{"formula": "NpPuO5", "sg": "C2/c", "xc": "DFT (r2SCAN)", "total spin moment [μB/formula unit]": 5.00}
{"formula": "Cu3MnSe2S2", "sg": "Cmm2", "xc": "hybrid DFT (HSE06)", "remark": "other calculations of this phase find no net moment", "total magnetization per formula unit [μ_B]": 2.0}
{"formula": "Rb2MnCl4Br2", "sg": "I4/mmm", "xc": "PBEsol+U", "remark": "another spin order may be lower", "magnetic moment [μB/formula unit]": 3.00}
{"formula": "monoclinic Ca8ZnFe6SnSi16O48", "sg": "#5", "xc": "r2SCAN+U", "remark": "the magnetic order is undecided", "net moment [μB/formula unit]": 8.0}
{"formula": "zinc-blende SnTe", "xc": "HSEsol", "total magnetic moment per formula unit [μB]": 0.00}
{"formula": "3R-AgFeO2", "xc": "hybrid DFT (HSE06)", "net magnetic moment [μB per formula unit]": 0.00}
{"formula": "hexagonal GdMnPb", "sg": "#194", "xc": "DFT (PBEsol)", "remark": "not the ground state", "magnetic moment [μB/formula unit]": 10.66}
{"formula": "orthorhombic CrTiZrN3", "sg": "#44", "xc": "DFT (PBE)", "remark": "another spin order may be lower", "total magnetization per formula unit [μ_B]": 2.16}
{"formula": "Hf2ZrCrN4", "sg": "Pmmm", "xc": "MS1", "remark": "another spin order may be lower", "net magnetic moment [μB/formula unit]": 2.69}
{"formula": "tetragonal La2CoVS6", "sg": "#123", "xc": "DFT (PBEsol)", "remark": "doubtful; another spin order may be lower", "total magnetic moment [μB/formula unit]": 1.56}
{"formula": "tetragonal UNiC2", "sg": "#129", "xc": "DFT (r2SCAN)", "total spin moment [μB/formula unit]": 1.82}
{"formula": "KTa3O8", "sg": "Cmcm", "xc": "DFT (r2SCAN)", "total spin moment [μB per formula unit]": 0.00}
{"formula": "γ′-Ni3Al", "sg": "#221", "xc": "OFR2", "magnetic moment per formula unit [μB]": 0.80}
{"formula": "orthorhombic RuNbO4", "sg": "#65", "xc": "r2SCAN+rVV10", "total spin moment [μB/formula unit]": 1.24}
{"formula": "monoclinic Cu5Se2S10", "sg": "#10", "xc": "r2SCAN+rVV10", "net moment [μB/formula unit]": 0.00}
{"formula": "cubic V7Ni", "sg": "#200", "xc": "DFT (r2SCAN)", "remark": "the magnetic order is undecided", "net moment [μB/formula unit]": 1.37}
{"formula": "β-Ta3Ge", "xc": "DFT (PBEsol)", "total spin moment [μB/formula unit]": 0.00}
{"formula": "orthorhombic BeSiN2", "sg": "#55", "xc": "DFT (r2SCAN)", "total magnetic moment per formula unit [μB]": 0.00}
{"formula": "orthorhombic Na5FeCl8", "sg": "#65", "xc": "r2SCAN+U+rVV10", "total magnetic moment [μB/formula unit]": 0.00}
{"formula": "TaWGaB2", "sg": "Pmmn", "xc": "DFT (r2SCAN)", "net magnetic moment [μB per formula unit]": 0.00}
{"formula": "rhombohedral BiSc(BO3)2", "sg": "#155", "xc": "hybrid DFT (HSE06)", "magnetic moment [μB per formula unit]": 0.00}
{"formula": "monoclinic Sn5Se7", "sg": "#11", "xc": "DFT (r2SCAN)", "magnetic moment per formula unit [μB]": 0.00}
{"formula": "trigonal BaTa2O6", "sg": "#162", "xc": "DFT (r2SCAN)", "magnetic moment [μB/formula unit]": 0.00}
{"formula": "TaNbSn4", "sg": "I4/mcm", "xc": "DFT (r2SCAN)", "total magnetic moment [μB per formula unit]": 0.31}
{"formula": "trigonal Hg3Te2S", "sg": "#156", "xc": "r2SCAN+rVV10", "magnetic moment [μB/formula unit]": 0.00}
{"formula": "ZnCuSn2O6", "sg": "R3", "xc": "TASK", "remark": "another spin order may be lower", "net magnetic moment [μB per formula unit]": 1.0}
{"formula": "tetragonal Sc2Rh4IrP2", "sg": "#123", "xc": "DFT (PBEsol)", "total magnetic moment [μB/formula unit]": 0.00}
{"formula": "W3O4Cl8", "sg": "P1", "xc": "DFT (r2SCAN)", "total spin moment per formula unit [μB]": 0.00}
{"formula": "monoclinic Ca2CdSe3", "sg": "#9", "xc": "r2SCAN+rVV10", "magnetic moment [μB/formula unit]": 0.00}
{"formula": "orthorhombic ScZrBi2", "sg": "#51", "xc": "r2SCAN+rVV10", "magnetic moment per formula unit [μB]": 0.00}
{"formula": "Fe3In", "sg": "P63/mmc", "xc": "SOGGA", "remark": "another spin order may be lower", "total spin moment [μB/formula unit]": 6.90}
{"formula": "orthorhombic EuSO4", "sg": "#63", "xc": "DFT (PBE)", "magnetic moment [μB/formula unit]": 7.00}